Computed values

* CaMnB4 (Cmmm): DFT (r2SCAN) net magnetic moment 0.00 μB per atom